Li8MnO6 [R-3] by spin-polarised G₀W₀@HSE06 -> separation between the conduction band edge and the lowest unoccupied d level in G₀W₀ starting from HSE06 0.00 eV